{"formula": "NaGdGeO4", "sg": "Pnma", "case": "155Gd Mössbauer spectrum", "xc": "r²SCAN", "Gd isomer shift relative to the SmPd3 source [mm/s]": 0.50, "electric quadrupole interaction parameter eQV_zz for gadolinium [mm/s]": 7.10, "gadolinium electric field gradient (Vzz) [×10²¹ V/m²]": 16.1, "asymmetry parameter η of the Gd EFG tensor": 0.41}
{"formula": "Gd2IrPb", "sg": "P4/mmm", "case": "155Gd Mössbauer spectrum", "xc": "r²SCAN", "Gd isomer shift relative to the SmPd3 source [mm/s]": 0.23, "electric quadrupole interaction parameter eQV_zz for gadolinium [mm/s]": -1.03, "gadolinium electric field gradient (Vzz) [×10²¹ V/m²]": -2.35, "asymmetry parameter η of the Gd EFG tensor": 0.00}
{"formula": "GdN3Zn3", "sg": "P6_3/mmc, #194", "case": "155Gd Mössbauer effect", "xc": "r²SCAN", "Gd isomer shift relative to the SmPd3 source [mm/s]": 0.43, "electric quadrupole interaction parameter eQV_zz for gadolinium [mm/s]": 0.05, "gadolinium electric field gradient (Vzz) [×10²¹ V/m²]": 0.118, "asymmetry parameter η of the Gd EFG tensor": 0.11}